Calculated properties

Compound & Space group & Theory & Result \\
\hline
ilmenite-type ZnGeO$_{3}$ & R-3, rhombohedral & a calculation of effective masses (r2SCAN on HSE06's structure, without spin-orbit coupling) & mean hole mass 3.18 mₑ; density-of-states mass of the electrons 0.26 mₑ; electron mass in the lightest direction 0.26 mₑ; electron mass in the heaviest direction 0.27 mₑ; electrons' distance to the next band at their edge 3.78 eV; density-of-states mass of the holes 11.39 mₑ \\
Mg1 O1 & Pm-3m, cubic & a calculation of effective masses (r2SCAN on HSE06's structure, without spin-orbit coupling) & mean hole mass 1.12 mₑ; density-of-states mass of the electrons 0.31 mₑ; electron mass in the lightest direction 0.32 mₑ; electron mass in the heaviest direction 0.32 mₑ; electrons' distance to the next band at their edge 5.00 eV; density-of-states mass of the holes 3.79 mₑ \\
H1 Si1 & Pnma, orthorhombic & r2SCAN+D4, averaged at 300 K & mean hole mass 0.39 mₑ \\
CdHSBr & P63mc & a calculation of effective masses (r2SCAN on HSE06+D3's structure, without spin-orbit coupling) & mean hole mass 1.22 mₑ; density-of-states mass of the electrons 0.28 mₑ; electron mass in the lightest direction 0.25 mₑ; electron mass in the heaviest direction 0.35 mₑ; electrons' distance to the next band at their edge 1.26 eV; density-of-states mass of the holes 7.58 mₑ \\